First-principles data

When Ti3VIr2 (#164) is calculated with r²SCAN + SOC, the orbital moments (spins along c, Ir) is 0.010 μB.
We ran r²SCAN + SOC on TiCr2Mn (#216) and found that its orbital moments (spins along a, Ti) is -0.010 μB and its orbital moments (spins along a, Mn) is 0.008 μB.
We ran r²SCAN + SOC on Co2CrIn (Fm-3m) and found that its orbital moments (spins along [1 −1 0], Co) is 0.052 μB.